PET-OMat-S (machine-learned potential) predicts that Mg2CoAs2O8 [P-1] has a volume of the conventional unit cell (13 atoms) of 165.3 Å³ and a volume per atom of 12.72 Å³.

PBE predicts that Ni4GeSi3 [Pm] has a volume of the conventional unit cell of 100.9 Å³ and a number of atoms in the cell of 8.

HSE06 predicts that Ir5Pt3 [P4/mmm, No. 123] has a volume of the conventional unit cell of 115.4 Å³, a number of atoms in the cell of 8 and a volume per atom of 14.43 Å³.

r2SCAN predicts that AlGaSb2 [P-4m2, No. 115] has a volume of the conventional unit cell of 117.0 Å³ and a number of formula units Z of 1.

HSE12s predicts that FeIrPdGa [F-43m] has a volume of the conventional unit cell of 224.5 Å³, a number of formula units Z of 4 and a volume per atom of 14.03 Å³.

r2SCAN predicts that CsHgScCl6 [P312, No. 149] has a volume of the conventional unit cell of 307.5 Å³ and a number of atoms in the cell of 9.

r2SCAN predicts that Mg6PdIn3 [P4/mmm, No. 123] has a volume of the conventional unit cell (10 atoms) of 211.9 Å³.

LDA gives TiSn2S6 [P-31m, No. 162] a volume of the conventional unit cell of 182.3 Å³, a number of formula units Z of 1 and a volume per atom of 20.25 Å³.

PET-OMat-S (machine-learned potential) gives CoIr2Si6 [P-3m1, No. 164] a volume of the conventional unit cell of 132.4 Å³, a number of formula units Z of 1 and a volume per atom of 14.72 Å³.

r2SCAN gives Ti7Pt8AlSi8 [F-43m, No. 216] a volume of the conventional unit cell of 1613 Å³ and a number of atoms in the cell of 96.

LDA gives chalcopyrite MgGeP2 a volume of the conventional unit cell (Z = 4) of 343.3 Å³ and a volume per atom of 21.45 Å³.

PBE+D3(BJ) gives SnVS4 [P-3m1] a volume of the conventional unit cell of 227.7 Å³ and a number of atoms in the cell of 12.

r2SCAN+D4 gives Cs2TlCl5 [I4mm, No. 107] a volume of the conventional unit cell (16 atoms) of 582.3 Å³.

PET-MAD-S 1.6 (machine-learned potential) predicts that Ba3SrCa4Sn4 [Pm, No. 6] has a volume of the conventional unit cell of 447.1 Å³ and a number of formula units Z of 1.

r2SCAN gives Y4ScAg3 [Pmmm, No. 47] a volume of the conventional unit cell of 199.5 Å³, a number of formula units Z of 1 and a volume per atom of 24.94 Å³.

PBEsol predicts that SrPtAl2Si [I4mm, No. 107] has a volume of the conventional unit cell of 193.1 Å³, a number of formula units Z of 2 and a volume per atom of 19.31 Å³.

PBE predicts that ZrSiO4 [I41/amd, No. 141] has a volume of the conventional unit cell (24 atoms) of 268.8 Å³.

r2SCAN predicts that Zr2TiCu [P4/mmm, No. 123] has a volume of the conventional unit cell of 74.90 Å³, a number of atoms in the cell of 4 and a volume per atom of 18.72 Å³.

r2SCAN+rVV10 predicts that C8H22MnSi2 [P-1, No. 2] has a volume of the conventional unit cell of 574.2 Å³, a number of atoms in the cell of 66 and a volume per atom of 8.700 Å³.

r2SCAN gives BaCaPd2 [Amm2, No. 38] a volume of the conventional unit cell of 216.0 Å³, a number of atoms in the cell of 8 and a volume per atom of 27.00 Å³.

r2SCAN predicts that FePdN2 [I-42d, No. 122] has a volume of the conventional unit cell of 176.1 Å³, a number of atoms in the cell of 16 and a volume per atom of 11.01 Å³.

r2SCAN+rVV10 predicts that CuCo2Se3 [Cmcm, No. 63] has a volume of the conventional unit cell of 433.9 Å³ and a number of atoms in the cell of 24.

PBEsol predicts that HfZrSe4 [P21/c, No. 14] has a volume of the conventional unit cell (12 atoms) of 292.9 Å³.

PBEsol predicts that In2Ga2NSb3 [Pmm2, No. 25] has a volume of the conventional unit cell of 206.1 Å³ and a number of formula units Z of 1.

PW91 gives LiNbF6 [R-3, No. 148] a volume of the conventional unit cell (hexagonal axes, 24 atoms) of 374.0 Å³.

PBE predicts that orthorhombic AgInSe2 has a volume of the conventional unit cell (16 atoms) of 463.7 Å³.

r2SCAN+D3(BJ) predicts that C6H6Se4 [P21, No. 4] has a volume of the conventional unit cell of 444.2 Å³ and a number of atoms in the cell of 32.

r2SCAN predicts that MoCrC [P21/c, No. 14] has a volume of the conventional unit cell of 138.4 Å³ and a number of atoms in the cell of 12.

revPBE gives Na2Ti3O7 [P21/m, No. 11] a volume of the conventional unit cell of 306.5 Å³ and a number of formula units Z of 2.

PBE+D3(BJ) gives tetragonal BaO2 a volume of the conventional unit cell (6 atoms) of 100.8 Å³.

r2SCAN+D4+SOC gives Cd5Cu [Pmmm, No. 47] a volume of the conventional unit cell (Z = 1) of 115.7 Å³.

PET-OMat-S (machine-learned potential) gives IrPt3Si4 [Pm, No. 6] a volume of the conventional unit cell (Z = 1) of 120.5 Å³.